First-principles data

r2SCAN+rVV10 run on WN(0001)/Po(100) interface finished: work of separation = 2.59 J/m², shortest distance across = 2.76 Å, contact potential = 0.81 eV